With r2SCAN+rVV10, we obtain for RbBaAlF$_{6}$ [F$\bar{4}$3m] a conventional cell volume of 530.3 Å³, a number of atoms in the cell of 36 and a volume per atom of 14.73 Å³. Calculations on Ag$_{2}$GeSeS$_{2}$ [Cmc2$_{1}$] with DFT (PBEsol) yield a unit cell volume of 545.3 Å³, a number of atoms in the cell of 24 and a volume per atom of 22.72 Å³. With DFT (PBEsol), we obtain for WC-type tantalum arsenide a unit cell volume of 34.01 Å³, a number of atoms in the cell of 2 and a volume per atom of 17.00 Å³. Calculations on NaAuSe [P4/nmm] with DFT (PBEsol) yield a unit cell volume of 125.5 Å³, a number of formula units Z of 2 and a volume per atom of 20.92 Å³. With DFT-LDA, we obtain for BaSrInAsO$_{6}$ [F$\bar{4}$3m] a conventional cell volume of 495.1 Å³ and a number of formula units Z of 4. With DFT (PBE), we obtain for BaLa$_{3}$Sb$_{2}$ [P4/nmm] a volume of the unit cell of 426.8 Å³ and a number of atoms in the cell of 12. Calculations on CdAsP [I2$_{1}$2$_{1}$2$_{1}$] with PET-OMAD-S (machine-learned potential) yield a conventional cell volume of 278.1 Å³ and a number of formula units Z of 4. With r2SCAN meta-GGA, we obtain for HfTi$_{5}$C$_{5}$ [C2/m] a unit cell volume (22 atoms) of 254.5 Å³. With r2SCAN+D3(BJ), we obtain for α-AgF2 [Pbca] a conventional cell volume (12 atoms) of 163.3 Å³. With optPBE-vdW, we obtain for Ti2CuSn [P4/mmm] a unit cell volume of 67.41 Å³, a number of atoms in the cell of 4 and a volume per atom of 16.85 Å³. Calculations on MgAu$_{2}$ZnSn [P3m1] with DFT (PBEsol) yield a unit cell volume of 97.95 Å³, a number of atoms in the cell of 5 and a volume per atom of 19.59 Å³. Calculations on Cs3Ce2AgSe6 [C2/m] with r2SCAN+rVV10 yield a unit cell volume (Z = 2) of 778.6 Å³. With r2SCAN+D3(BJ), we obtain for SiGeCl$_{4}$ [Pmn2$_{1}$] a unit-cell volume of 341.5 Å³ and a number of formula units Z of 2. Calculations on Rb$_{2}$KCeCl$_{6}$ [P2$_{1}$/c] with r2SCAN+U yield a volume of the unit cell (Z = 2) of 688.0 Å³. Calculations on Cu$_{6}$AuSn [P4/mmm] with DFT (PBE) yield a unit cell volume (8 atoms) of 113.3 Å³ and a volume per atom of 14.17 Å³. Calculations on ErPtSb [F-43m] with r2SCAN+rVV10 yield a unit cell volume of 275.5 Å³, a number of atoms in the cell of 12 and a volume per atom of 22.96 Å³.